{"compound": "L11 PtCu", "space_group": "R-3m", "method": "MEAM (force field)", "lowest optical-branch frequency at the BZ center (negative for an imaginary mode) [cm^-1]": 96.96}